Rh2FeSi [No. 139] by r2SCAN meta-GGA -> volume of the conventional unit cell (8 atoms) 103.3 Å³
Ga2NP [No. 115] by GGA-PBEsol -> volume of the unit cell 125.8 Å³, number of formula units Z 2
TiPdSi [No. 62] by optB88-vdW -> conventional cell volume (12 atoms) 179.4 Å³, volume per atom 14.95 Å³
Cs2Cd2PBi [No. 99] by GGA-PBEsol -> unit cell volume 196.8 Å³, number of formula units Z 1
B2PSb [P-4m2] by HSE06 hybrid DFT -> unit cell volume 57.89 Å³, number of formula units Z 1
elpasolite Cs2LiYCl6 by optB88-vdW -> volume of the conventional unit cell 1143 Å³, number of formula units Z 4
Zr4CrS4 [No. 87] by optPBE-vdW -> volume of the unit cell 346.1 Å³, number of atoms in the cell 18
Ba4Al5 [No. 194] by r2SCAN meta-GGA -> unit-cell volume (18 atoms) 578.9 Å³